ScAl$_3$C$_3$ in P$\bar{6}$m2, hexagonal
functional: r2SCAN
unit cell volume: 94.07 Å³
number of atoms in the cell: 7
volume per atom: 13.44 Å³

CrS in P63/mmc
functional: r2SCAN
remark: not the ground state; doubtful
unit cell volume: 66.66 Å³
number of atoms in the cell: 4
volume per atom: 16.66 Å³

In$_2$S$_3$ in I4$_1$/amd, tetragonal
functional: r2SCAN
unit cell volume (80 atoms): 1925 Å³

Cu$_3$FeRh$_4$O$_9$ in Cmc2$_1$, orthorhombic
functional: r²SCAN+U
unit cell volume (Z = 8): 1557 Å³

TiO$_2$ in P3$_2$21, trigonal
functional: GFN1-xTB (tight binding)
unit cell volume: 153.2 Å³
number of formula units Z: 3
volume per atom: 17.02 Å³

BaNi$_2$Cd in R$\bar{3}$m, rhombohedral
functional: PBEsol
unit cell volume (hexagonal axes): 265.4 Å³
number of atoms in the cell: 12

Ga$_6$P$_3$As$_2$Sb in Pmm2, orthorhombic
functional: r2SCAN
unit cell volume (Z = 1): 268.5 Å³

rhombohedral LaHAt2 in R3m
functional: rev-vdW-DF2
unit cell volume (hexagonal axes): 376.0 Å³
number of atoms in the cell: 12
volume per atom: 31.33 Å³

Ag$_7$Al in Pmmm, orthorhombic
functional: GFN1-xTB (tight binding)
remark: doubtful: it relaxed to a cell whose proportions differ from the given one's by over 8%
unit cell volume: 147.8 Å³
number of atoms in the cell: 8

NiAs-type PtSn in P6$_3$/mmc, hexagonal
functional: SOGGA
unit cell volume: 79.19 Å³
number of atoms in the cell: 4

RbBi$_2$ in Fd$\bar{3}$m, cubic
functional: LDA
unit cell volume (Z = 8): 855.3 Å³

V$_2$Ni$_{12}$Si$_7$ in P$\bar{3}$, trigonal
functional: MACE-MPA-0 (machine-learned potential)
unit cell volume: 247.1 Å³
number of formula units Z: 1

Dy(IO3)3·2H2O in P-1
functional: r²SCAN+rVV10
unit cell volume (Z = 2): 465.5 Å³

LiVCl$_4$ in I4$_1$md, tetragonal
functional: PBEsol
unit cell volume (24 atoms): 469.0 Å³

HfZr$_2$Cr$_2$N$_5$ in C2/m, monoclinic
functional: r2SCAN
unit cell volume: 219.5 Å³
number of atoms in the cell: 20
volume per atom: 10.98 Å³

Ti4Rh4AsP3 in P-43m
functional: HSE06
unit cell volume: 187.8 Å³
number of formula units Z: 1
volume per atom: 15.65 Å³

Ru$_4$S$_3$OCl$_4$ in P3m1, trigonal
functional: BEEF-vdW
remark: doubtful: it relaxed to a cell whose proportions differ from the given one's by over 8%
unit cell volume: 240.7 Å³
number of formula units Z: 1
volume per atom: 20.06 Å³

cubic AlSb
functional: LDA
unit cell volume: 227.8 Å³
number of atoms in the cell: 8
volume per atom: 28.48 Å³

Be2TaN2 in P-3m1
functional: r2SCAN
unit cell volume: 40.35 Å³
number of atoms in the cell: 5

Th$_4$As$_3$PTe$_4$ in I$\bar{4}$2m, tetragonal
functional: r²SCAN+SOC
unit cell volume (Z = 2): 657.5 Å³
volume per atom: 27.39 Å³

C$_6$H$_8$O$_2$ in C2/m, monoclinic
functional: r²SCAN+rVV10
unit cell volume (64 atoms): 493.4 Å³

CoAg in R-3m
functional: PBEsol
unit cell volume (hexagonal axes): 82.26 Å³
number of formula units Z: 3

YAgIn in I4mm
functional: PET-OMat-S (machine-learned potential)
unit cell volume: 142.3 Å³
number of atoms in the cell: 6

monoclinic InAlGa3P3As2 in Cm
functional: PBEsol
unit cell volume: 443.3 Å³
number of formula units Z: 2
volume per atom: 22.16 Å³